Simulation summary

| Formula | Symmetry | Method | Result |
|---|---|---|---|
| CdV2O6 (cadmium metavanadate) | #225 | MACE-MPA-0 (machine-learned potential) | cell volume V (36 atoms) 426.5 Å³; volume per atom 11.85 Å³ |
| Ga4AlBN6 | #156 | PET-OMat-S (machine-learned potential) | cell volume V (Z = 1) 127.3 Å³ |